Computed values

We ran SCAN0 on a neutral Fr vacancy in FrPbF3 (space group R3c) (30-atom cell) (remark: doubtful) and found that its net spin moment of the cell is 0.500 μB and its largest spin moment on one atom is 0.098 μB. When Tl₃CePm₂S₆ (space group C2/m) is calculated with HSE06 (remark: 4f levels left out), the computed least direct gap is 2.71 eV. When Ca₂MgAg₅ (space group I4/mmm) is calculated with r2SCAN, the mean Bader basin volume (Ca) is 14.5 Å³, the mean Bader basin volume (Mg) is 7.2 Å³ and the mean Bader basin volume (Ag) is 26.6 Å³. We ran r2SCAN on ammonium beryllium phosphate (space group Pna2₁) and found that its strongest infrared line is 3171 cm-1, its strongest infrared line's intensity is 1493 km/mol, its total infrared intensity is 9562 km/mol and its highest polar longitudinal frequency is 3437 cm-1. We ran r2SCAN on Ga2Al3P2Bi3 (space group R3m) and found that its density is 5.597 g/cm³, its mean distance to the nearest neighbour is 2.518 Å, its lattice constant a is 4.227 Å, its lattice constant c is 52.30 Å and its mean distance from the Bi site to its 4 nearest neighbours is 2.681 Å. When K₃InAs₂ (space group Ibam) is calculated with r²SCAN+rVV10 shifted to the HSE06 gap, the refractive index at 589 nm (along a) is 3.03, the refractive index at 589 nm (along b) is 3.19 and the refractive index at 589 nm (along c) is 3.16. We ran PBEsol on BaAl₂SnO₆ (space group P4/mmm) (at a pressure of 8 GPa) and found that its volume is 10.2 Å³ per atom. We ran PBEsol on SnSbO₂I (space group I4mm) and found that its static dielectric constant is 66.1. We ran r2SCAN on Zr5Ti5Ge6 (space group Amm2) and found that its interband ε2 (3 eV) is 13 and its interband ε2 (5 eV) is 11. When Ir₃ZnIn₂ (space group P4/mmm) is calculated with r2SCAN, the volume is 15.7 Å³ per atom. We ran r2SCAN on ScCuGa5 (space group P4/mmm) and found that its logarithmic mean energy of the phonons that couple in r2SCAN is 12.7 meV, its London penetration depth without defects in r2SCAN is 39 nm, its coherence length without defects in r2SCAN is 331 nm, its spread of the superconducting gap over the Fermi surface in r2SCAN is 46 % and its product of λ and the phonons' mean square energy in r2SCAN is 157 meV². When ordered AgAlTe₀.₅Se₁.₅ (space group C2) is calculated with PET-MAD-S 1.6+D3(BJ) (machine-learned potential), the shear modulus (Hill average) is 16.31 GPa, the Young's modulus (Hill average) is 44.44 GPa, the highest zone-centre vibration of the computed cell is 353.6 cm⁻¹, the energy of mixing from AgAlTe2 and AgAlSe2 in the I-42d structure is 9.292 meV/atom, the Poisson's ratio (Hill average) is 0.363 and the longitudinal speed of sound in a polycrystal is 3.834 km/s. We ran HSE06+D3 on H₄SnNCl₃ (space group R3) (at a pressure of 4.5 GPa) and found that its lattice constant a is 7.108 Å, its lattice constant c is 10.11 Å, its density is 2.738 g/cm³, its mean distance to the nearest neighbour is 1.584 Å, its shortest distance from Cl to its first shell of neighbours is 2.155 Å and its longest distance from Cl to its first shell of neighbours is 2.155 Å. We ran r²SCAN+rVV10 on Cs₂NaSmCl₆ (space group Fm3̄m) and found that its electrons per atom (filled shells, Cs 5p) is 6.0, its band centre from the valence band top (filled shells, Cs 5p) is -5.85 eV, its electrons per atom (filled shells, Sm 5d) is 1.7, its electrons per atom (filled shells, Cl 3p) is 5.6 and its band centre from the valence band top (filled shells, Cl 3p) is -0.92 eV. We ran r²SCAN+rVV10 on body-centered cubic W(110) grown on Gd₂Sn₂O₇(110) and found that its shortest distance across is 1.84 Å and its interface dipole is 2.06 eV. When electrons in SrBi₂O₆ (space group P3̄1m) is calculated with r²SCAN + spin-orbit coupling, the Seebeck coefficient at 300 K (doping 1e+18 per cm³) is -384 μV/K, the Seebeck coefficient at 300 K (doping 1e+19 per cm³) is -195 μV/K and the Seebeck coefficient at 300 K (doping 1e+20 per cm³) is -61 μV/K. We ran r2SCAN on Mn₂FeZn (space group P4mm) and found that its elastic constant (C11) is 217 GPa, its elastic constant (C12) is -15.2 GPa, its elastic constant (C13) is 62.7 GPa, its elastic constant (C33) is 151 GPa, its elastic constant (C44) is 86.8 GPa and its elastic constant (C66) is 27.9 GPa. When ordered CaMg₀.₅Zn₁.₅In₂ (space group P4̄m2) is calculated with r2SCAN, the mean Bader basin volume (Ca) is 15.9 Å³, the mean Bader basin volume (Mg) is 7.8 Å³, the mean Bader basin volume (Zn) is 22.7 Å³ and the mean Bader basin volume (In) is 31.3 Å³. We ran r2SCAN on Li2CdPb (space group F-43m) and found that its absorption of a small sphere in water (400 to 700 nm) is 7.3 μm²/μm³ and its absorption of a small sphere in water (700 to 1350 nm) is 5.1 μm²/μm³. When SrInSi (space group C2/m) is calculated with r2SCAN, the colour CIELAB (L*) is 72, the colour CIELAB (a*) is 4, the colour CIELAB (b*) is 3 and the colour CIELAB (C*) is 5. We ran r²SCAN+rVV10 on C₃H₁₀CdNO₇P (space group Cc) and found that its field gradient Vzz (N) is 2.83 ×10²¹ V/m², its field gradient's asymmetry (N) is 0.98, its quadrupole coupling size (N) is 1.40 MHz, its highest NQR line (N) is 1.39 MHz, its field gradient Vzz (Cd) is 5.42 ×10²¹ V/m² and its field gradient's asymmetry (Cd) is 0.90. When V2Pt9Ga (space group P4/mmm) is calculated with r2SCAN, the states at Fermi level with spin-orbit coupling is 0.60 per eV per atom. When Hf₆AuGa (space group Pm3̄) is calculated with r2SCAN, the magnetic moment is 0.05 μB per atom. We ran r2SCAN on MoRh₃Ga₂ (space group P4/mmm) and found that its plasma frequency is 4.64 eV, its rms Fermi velocity is 4.72 ×10⁵ m/s, its resistivity times mean free path is 13.9 ×10⁻¹⁶ Ω m², its lowest plasma frequency is 4.22 eV, its highest plasma frequency is 4.83 eV and its resistivity times mean free path along best axis is 13.3 ×10⁻¹⁶ Ω m².